Simulation summary

At the r2SCAN+rVV10 level, C16H13BrN2O4S (space group P-1) shows an energy above hull of 254 meV/atom, a cohesive energy of 5.06 eV/atom and a density of 1.79 g/cm³.